According to r2SCAN+rVV10, the (001) surface of Sr2As (space group I4/mmm) (ending in Sr over As) has a surface energy γ of 0.7 J/m2.
At the r2SCAN+U level, BaMgCrF7 (space group P21/c) shows a Mg quadrupolar coupling magnitude of 6.24 MHz, a highest pure quadrupole resonance frequency of magnesium of 1.86 MHz, a zz component of the Cr electric-field-gradient tensor in its principal axis system of -1.39 ×10²¹ V/m², a quadrupole asymmetry parameter for chromium of 0.19, a Cr quadrupolar coupling magnitude of 5.03 MHz and a highest pure quadrupole resonance frequency of chromium of 2.53 MHz.
At the EAM (force field) level, tetragonal AuPd₆Pt (space group P4/mmm, no. 123) (remark: without LO-TO splitting) shows a highest Γ-point phonon frequency of 201 cm^-1.
At the r2SCAN+rVV10 level, rhombohedral Y₈Ge₃BiTe₄ (space group R3̄m, no. 166) shows a mean Bader charge on yttrium atoms of 1.73 e, a mean Bader charge on germanium atoms of -2.13 e, a mean Bader charge on bismuth atoms of -1.73 e and a mean Bader charge on tellurium atoms of -1.42 e.